First-principles data

Within PET-OMAD-S (machine-learned potential), CaPd4Zn2 [I4/mmm] is found to have an elastic modulus C44 of 28.53 GPa, a maximum phonon frequency at Γ (simulation cell) of 224.2 cm^-1 and a ν (Hill average) of 0.404.